Computed values

Pd₂SnSb in P6̄m2 | DFT-r2SCAN | mean Pd Bader volume: 19.1 Å³ | mean Sn Bader volume: 20.4 Å³ | mean Sb Bader volume: 22.7 Å³